Hf2TiNbN4 (I-4m2), neutral Hf vacancy (site 1 of 2), 32-atom cell, from the pure elements by PET-OMat-S (machine-learned potential) -> formation energy 2.6 eV
Ba2IrAgC (P4/mmm), V_{C}×, 30-site supercell, all Δμ = 0 relative to the elemental phases by HSE06 hybrid DFT (remark: doubtful: it includes the strain energy of another functional's geometry) -> formation energy 1.0 eV
Cs2Sr2AsBi (P4mm), V_{As}×, 24-site supercell, all Δμ = 0 relative to the elemental phases by SevenNet-0 (machine-learned potential) (remark: doubtful: it relaxed to a cell whose proportions differ from the given one's by over 8%) -> formation energy 1.9 eV
Hf6C4As (Cmcm), V_{As}×, As-rich conditions by r2SCAN meta-GGA -> formation energy 3.6 eV
B6N3P2As (P3m1), neutral P-on-B antisite (site 5 of 6), 48-atom cell, from the pure elements by SevenNet-0 (machine-learned potential) -> formation energy 2.2 eV
ottemannite Sn2S3, V_{Sn}×, 4c site (0.02, 0.25, 0.17), under Sn-rich conditions by r2SCAN+rVV10 -> formation energy 2.5 eV
Ba2CuGe3 (Fmmm), neutral Cu-on-Ge antisite (site 1 of 2), 24-atom cell, from the pure elements by DFT-LDA (remark: doubtful: it includes the strain energy of another functional's geometry) -> formation energy 1.6 eV
PtIn5 (I4/mcm), neutral Pt vacancy, 24-atom cell, Pt-rich by DFT (PBEsol) (remark: doubtful) -> formation energy 1.8 eV
Mg2HgCdS4 (I-42m), V_{S}×, S-rich conditions by r2SCAN meta-GGA -> formation energy 2.6 eV
In5AlN5As (P1), neutral O interstitial, 24-atom cell, from the pure elements by MACE-MPA-0 (machine-learned potential) -> formation energy -0.5 eV
Mg3Cd2HgTe6 (Cm), V_{Te}× (site 5 of 6), 36-site supercell, all Δμ = 0 relative to the elemental phases by AM05 (remark: doubtful: it includes the strain energy of another functional's geometry) -> formation energy 2.2 eV
Fe6CoGe (P4/mmm), Ge_{Co}×, 32-site supercell, all Δμ = 0 relative to the elemental phases by MACE-MPA-0 (machine-learned potential) -> formation energy -0.4 eV
Nb6MoSn (Pm-3), Nb_{Mo}×, 32-site supercell, all Δμ = 0 relative to the elemental phases by rev-vdW-DF2 (remark: doubtful: it includes the strain energy of another functional's geometry) -> formation energy 0.1 eV
ZrRuSi (Cc), Ru_{Zr}× (11-fold site), 36-site supercell, all Δμ = 0 relative to the elemental phases by DFT (PBEsol) -> formation energy 2.2 eV
BePbZn6S8 (Cm), V_{S}× (site 2 of 8), 32-site supercell, all Δμ = 0 relative to the elemental phases by r2SCAN+rVV10 -> formation energy 3.8 eV
HfTiIr2Co2Zn2 (P-4m2), V_{Co}×, 32-site supercell, all Δμ = 0 relative to the elemental phases by r2SCAN+rVV10 -> formation energy 1.1 eV
Ga6Al2P3As5 (Pm), neutral As-on-Al antisite (site 1 of 2), 32-atom cell, from the pure elements by WC (remark: doubtful: it includes the strain energy of another functional's geometry) -> formation energy 2.5 eV
SrGeP2O8 (C2/c), neutral H interstitial, 48-atom cell, from the pure elements by DFT-LDA (remark: doubtful: it includes the strain energy of another functional's geometry) -> formation energy 1.6 eV
Ca2MgZnAs2Se (R3m), V_{Se}×, Se-rich conditions by r2SCAN meta-GGA -> formation energy 5.1 eV
MnFeBr4 (R-3m), V_{Fe}×, 24-site supercell, all Δμ = 0 relative to the elemental phases by r2SCAN meta-GGA (remark: doubtful: it includes the strain energy of another functional's geometry) -> formation energy 0.7 eV
Mg2Sc3Ag3 (P-1), Mg_{Ag}× (8-fold site), 32-site supercell, all Δμ = 0 relative to the elemental phases by PET-OMat-S (machine-learned potential) -> formation energy 0.5 eV
Y6Zn23P (Fm-3m), V_{Y}×, Y-rich conditions by r2SCAN meta-GGA -> formation energy 3.3 eV
chalcopyrite CuAlTe2, V_{Cu}×, Cu-rich conditions by r2SCAN+rVV10 -> formation energy 0.2 eV
YInSe2 (R-3m), neutral H interstitial, 28-atom cell, from the pure elements by r2SCAN meta-GGA -> formation energy 1.5 eV